Calculated properties

| Formula | Space group | Case | Functional | Remark | Formation energy for EF in the middle of the band gap [eV] |
|---|---|---|---|---|---|
| CdP2 | I4122 | Ge on P's site, in the growth that favours it most | r2SCAN with HSE06 band edges | further charges may be stable | 1.06 |
| CuGeAsS | R3m, rhombohedral | Al substituting for Ge, at the chemical potential limit most favorable to the defect | r2SCAN with HSE06 band edges | - | 0.83 |